With PBEsol, we obtain for a neutral Cu vacancy (next to 8 Al and 3 Co) in RuCoCu2Al6 (P3m1) (30-atom cell, from the pure elements) an energy of formation of 1.39 eV. Calculations on a neutral copper vacancy in SnHgCu2Te4 (I-42m, No. 121) (Cu-rich) with r2SCAN+rVV10 yield an energy of formation of 0.28 eV.